{"formula": "Cs₅CuBi₂", "sg": "R3̄m, No. 166", "xc": "r2SCAN+rVV10 shifted to the HSE06 gap", "long-wavelength refractive index": 2.72, "ion-clamped dielectric constant": 7.38, "real part of the complex refractive index at 589 nm": 3.78, "long-wavelength refractive-index anisotropy": 0.311, "birefringence at a wavelength of 589 nm": 1.061, "direct absorption edge (α = 1 μm⁻¹) [eV]": 1.69}
{"formula": "Cs3AcNp2Te6", "sg": "C2/m", "xc": "r2SCAN+rVV10 shifted to the HSE06 gap", "long-wavelength refractive index": 2.38, "ion-clamped dielectric constant": 5.68, "real part of the complex refractive index at 589 nm": 2.78, "long-wavelength refractive-index anisotropy": 0.193, "birefringence at a wavelength of 589 nm": 0.634, "direct absorption edge (α = 1 μm⁻¹) [eV]": 2.09}
{"formula": "Cs₂K₃NaBr₆", "sg": "C2/m, No. 12", "xc": "r2SCAN+rVV10 shifted to the HSE06 gap", "long-wavelength refractive index": 1.63, "ion-clamped dielectric constant": 2.65, "real part of the complex refractive index at 589 nm": 1.65, "long-wavelength refractive-index anisotropy": 0.002, "birefringence at a wavelength of 589 nm": 0.003, "Abbe's number": 37}
{"formula": "Cs₂Sn₂Ge₂O₇", "sg": "P3̄m1, No. 164", "xc": "r2SCAN shifted to the HSE06 gap", "long-wavelength refractive index": 1.89, "ion-clamped dielectric constant": 3.56, "real part of the complex refractive index at 589 nm": 1.95, "long-wavelength refractive-index anisotropy": 0.084, "birefringence at a wavelength of 589 nm": 0.114, "Abbe's number": 18}
{"formula": "Mg₂SnGeP₄", "sg": "I4̄, No. 82", "xc": "r2SCAN shifted to the HSE06 gap", "long-wavelength refractive index": 2.86, "ion-clamped dielectric constant": 8.16, "real part of the complex refractive index at 589 nm": 3.23, "long-wavelength refractive-index anisotropy": 0.047, "birefringence at a wavelength of 589 nm": 0.095, "direct absorption edge (α = 1 μm⁻¹) [eV]": 2.49}
{"formula": "RbK₂PbF₈", "sg": "P2/m, No. 10", "xc": "r2SCAN shifted to the HSE06 gap", "long-wavelength refractive index": 1.43, "ion-clamped dielectric constant": 2.06, "real part of the complex refractive index at 589 nm": 1.45, "long-wavelength refractive-index anisotropy": 0.101, "birefringence at a wavelength of 589 nm": 0.120, "Abbe's number": 39}
{"formula": "RbTlRhF6", "sg": "P312", "xc": "r2SCAN shifted to the HSE06 gap", "long-wavelength refractive index": 2.92, "ion-clamped dielectric constant": 8.52, "long-wavelength refractive-index anisotropy": 1.663, "birefringence at a wavelength of 589 nm": 1.124, "direct absorption edge (α = 1 μm⁻¹) [eV]": 0.93}
{"formula": "C₄H₁₄CdCl₄N₂", "sg": "P2₁/c, No. 14", "xc": "r2SCAN+rVV10 shifted to the HSE06 gap", "long-wavelength refractive index": 1.71, "ion-clamped dielectric constant": 2.93, "real part of the complex refractive index at 589 nm": 1.74, "long-wavelength refractive-index anisotropy": 0.032, "birefringence at a wavelength of 589 nm": 0.033, "Abbe's number": 43}
{"formula": "Mg₃SnTe₄", "sg": "P2/c, No. 13", "xc": "r2SCAN+rVV10 shifted to the HSE06 gap", "long-wavelength refractive index": 3.41, "ion-clamped dielectric constant": 11.7, "real part of the complex refractive index at 589 nm": 4.91, "long-wavelength refractive-index anisotropy": 0.015, "birefringence at a wavelength of 589 nm": 0.829, "direct absorption edge (α = 1 μm⁻¹) [eV]": 1.55}
{"formula": "Li3Pb2US6", "sg": "C2/m", "xc": "r2SCAN shifted to the HSE06 gap", "long-wavelength refractive index": 2.60, "ion-clamped dielectric constant": 6.75, "real part of the complex refractive index at 589 nm": 2.84, "long-wavelength refractive-index anisotropy": 0.198, "birefringence at a wavelength of 589 nm": 0.266, "direct absorption edge (α = 1 μm⁻¹) [eV]": 2.44}
{"formula": "FrEuI₃", "sg": "Cmcm, No. 63", "xc": "r2SCAN+rVV10 shifted to the HSE06 gap", "long-wavelength refractive index": 1.82, "ion-clamped dielectric constant": 3.32, "real part of the complex refractive index at 589 nm": 1.86, "long-wavelength refractive-index anisotropy": 0.023, "birefringence at a wavelength of 589 nm": 0.033, "Abbe's number": 24}
{"formula": "Rb₃Zn₂CoF₉", "sg": "P3̄m1, No. 164", "xc": "r2SCAN+U shifted to the HSE06 gap", "long-wavelength refractive index": 1.53, "ion-clamped dielectric constant": 2.34, "real part of the complex refractive index at 589 nm": 1.54, "long-wavelength refractive-index anisotropy": 0.001, "birefringence at a wavelength of 589 nm": 0.001, "Abbe's number": 83}
{"formula": "Tl₂Mn₂Br₇", "sg": "P1̄, No. 2", "xc": "r2SCAN+U+rVV10 shifted to the HSE06 gap", "long-wavelength refractive index": 2.54, "ion-clamped dielectric constant": 6.47, "real part of the complex refractive index at 589 nm": 2.36, "long-wavelength refractive-index anisotropy": 0.547, "birefringence at a wavelength of 589 nm": 1.123, "direct absorption edge (α = 1 μm⁻¹) [eV]": 0.86}
{"formula": "Cs₂Np₂SnSe₆", "sg": "C2/m, No. 12", "xc": "r2SCAN+rVV10 shifted to the HSE06 gap", "long-wavelength refractive index": 2.54, "ion-clamped dielectric constant": 6.47, "real part of the complex refractive index at 589 nm": 2.55, "long-wavelength refractive-index anisotropy": 0.404, "birefringence at a wavelength of 589 nm": 0.223, "direct absorption edge (α = 1 μm⁻¹) [eV]": 1.46}
{"formula": "SrSn2S4", "sg": "Pnma", "xc": "r2SCAN+rVV10 shifted to the HSE06 gap", "long-wavelength refractive index": 2.44, "ion-clamped dielectric constant": 5.95, "real part of the complex refractive index at 589 nm": 2.71, "long-wavelength refractive-index anisotropy": 0.125, "birefringence at a wavelength of 589 nm": 0.136, "direct absorption edge (α = 1 μm⁻¹) [eV]": 2.30}
{"formula": "sulvanite-type Cu₃VTe₄", "sg": "P4̄3m, No. 215", "xc": "r2SCAN+rVV10 shifted to the HSE06 gap", "long-wavelength refractive index": 3.39, "ion-clamped dielectric constant": 11.5, "real part of the complex refractive index at 589 nm": 4.42, "direct absorption edge (α = 1 μm⁻¹) [eV]": 1.63, "calculated offset of the absorption onset above the band gap [eV]": 0.53, "direct absorption edge (α = 10 μm⁻¹) [eV]": 1.74}